Calculated properties

crystal, space group, method, density of states at the Fermi level with spin-orbit coupling [per eV per atom]
La3Au4Ge4, No. 71, DFT (r2SCAN), 0.33
TaSb, No. 129, r2SCAN+rVV10, 0.17